First-principles data

When wurtzite AlN (No. 186) is calculated with PET-OMat-S (machine-learned potential), the unit-cell volume is 42.53 Å³, the number of formula units Z is 2 and the volume per atom is 10.63 Å³.
When Mg3MnS4 (No. 221) is calculated with r2SCAN, the volume of the conventional unit cell (Z = 1) is 140.2 Å³ and the volume per atom is 17.53 Å³.
When Ti3Mo2Zn (No. 65) is calculated with r2SCAN, the cell volume (Z = 2) is 187.0 Å³ and the volume per atom is 15.58 Å³.
We ran r2SCAN on LaCoIr2Ga4 (R-3m) and found that its volume of the conventional unit cell (hexagonal axes, Z = 3) is 407.5 Å³ and its volume per atom is 16.98 Å³.
We ran rev-vdW-DF2 on Bi4Te4SO (No. 10) and found that its unit cell volume (10 atoms) is 295.7 Å³.
We ran r²SCAN-L on MgGa2Se4 (No. 111) and found that its volume of the unit cell (Z = 1) is 176.5 Å³.
We ran HSE06 on Na3ClBr2 (P-3m1) and found that its unit cell volume (6 atoms) is 152.5 Å³.
When KSr2AsBr2 (P-6m2) is calculated with PBE+D2, the cell volume is 206.7 Å³, the number of formula units Z is 1 and the volume per atom is 34.44 Å³.
When La2In2TeSe3 (No. 6) is calculated with PBEsol, the conventional cell volume is 212.6 Å³ and the number of atoms in the cell is 8.
When Cs4SnGeCl12 (No. 166) is calculated with PBEsol, the cell volume (hexagonal axes) is 1634 Å³ and the number of formula units Z is 3.
We ran r²SCAN+D3(BJ)-ATM on β-ThCl4 and found that its cell volume is 544.8 Å³ and its number of atoms in the cell is 20.
When BaCa3Se4 (No. 123) is calculated with LDA, the volume of the unit cell (8 atoms) is 218.8 Å³.
We ran PBEsol on Lu2ScAlO6 (No. 148) and found that its unit-cell volume (hexagonal axes) is 335.9 Å³ and its number of atoms in the cell is 30.
We ran LDA on TaPt (No. 221) and found that its unit-cell volume is 32.39 Å³, its number of atoms in the cell is 2 and its volume per atom is 16.20 Å³.
When EuHgSnS4 (No. 34) is calculated with PBE+U, the unit-cell volume (Z = 2) is 374.5 Å³ and the volume per atom is 26.75 Å³.
When MgZnSi2P4O16 (No. 12) is calculated with r2SCAN, the unit cell volume is 482.2 Å³ and the number of atoms in the cell is 48.
We ran r²SCAN+rVV10 on Sr2In3Bi2 (No. 12) and found that its unit cell volume (Z = 2) is 443.4 Å³.
When Ba2CaWO6 (I4/m) is calculated with LDA, the conventional cell volume is 283.8 Å³ and the number of atoms in the cell is 20.
We ran r2SCAN on Hf2ZrN2 (No. 166) and found that its conventional cell volume (hexagonal axes, 15 atoms) is 210.8 Å³.
We ran SevenNet-l3i5 (machine-learned potential) on ZrTiO4 (No. 31) and found that its unit cell volume is 233.7 Å³ and its number of atoms in the cell is 12.
We ran r2SCAN on Zr3Cu4Ga4 (No. 71) and found that its volume of the unit cell is 347.2 Å³ and its number of formula units Z is 2.
When Ta5Au4C3 (P3m1) is calculated with r2SCAN, the volume of the unit cell (Z = 1) is 177.0 Å³ and the volume per atom is 14.75 Å³.
When Rb2AgTiF6 (No. 225) is calculated with SevenNet-l3i5 (machine-learned potential), the unit cell volume (40 atoms) is 712.7 Å³.
We ran r²SCAN+U on Sr3Fe2MoO9 (No. 165) and found that its conventional cell volume (30 atoms) is 367.8 Å³ and its volume per atom is 12.26 Å³.
We ran MS-PBEl on B3 BeS and found that its unit cell volume is 116.7 Å³, its number of formula units Z is 4 and its volume per atom is 14.59 Å³.
We ran rVV10 on W3MoS3Se5 (P3m1) and found that its unit-cell volume is 243.4 Å³, its number of atoms in the cell is 12 and its volume per atom is 20.28 Å³.
When PtCu3 (Pm-3m) is calculated with TPSS, the unit cell volume is 50.33 Å³ and the number of atoms in the cell is 4.
When Au2Ga2SiO4 (No. 81) is calculated with r2SCAN, the unit cell volume (9 atoms) is 129.4 Å³.
When Mg3Co8Ni12B6 (No. 225) is calculated with r2SCAN, the cell volume V is 1157 Å³ and the number of formula units Z is 4.
We ran PET-OMAD-S (machine-learned potential) on antiperovskite Ti3InC (Pm-3m) and found that its unit cell volume is 74.04 Å³ and its number of atoms in the cell is 5.
We ran PET-MAD-S 1.6 (machine-learned potential) on wurtzite InSb and found that its conventional cell volume is 139.9 Å³ and its number of atoms in the cell is 4.
When Ti3SiO8 (No. 156) is calculated with PBEsol, the cell volume V is 267.2 Å³ and the number of formula units Z is 1.